DFT results

crystal & space group & theory & result \\
\hline
orthorhombic TaRb2F4 & Fmmm, No. 69 & HSE & conventional cell volume (28 atoms) 538.4 Å³ \\
Ta2AlC MAX phase & P63/mmc & r²SCAN+SOC & conventional cell volume (Z = 2) 113.9 Å³ \\
hexagonal lead telluride (PbTe) & P6_3/mmc, No. 194 & GGA-PBEsol & conventional cell volume 166.0 Å³; number of atoms in the cell 4; volume per atom 41.49 Å³ \\
monoclinic Ga3AlP2As2 & Cm, No. 8 & GGA-PBE & conventional cell volume 358.3 Å³; number of atoms in the cell 16 \\
hexagonal Pt2B & P6_3/mmc, No. 194 & optB86b-vdW & conventional cell volume (Z = 2) 76.98 Å³ \\
orthorhombic Sn4PdPtBa2 & Amm2, No. 38 & GGA-PBEsol & conventional cell volume (Z = 2) 424.3 Å³ \\
Pd2HfIn & Fm-3m & HSEsol & conventional cell volume 273.6 Å³; number of atoms in the cell 16; volume per atom 17.10 Å³ \\
CaY2BeO5 & Pnma & r²SCAN & conventional cell volume (Z = 4) 401.4 Å³ \\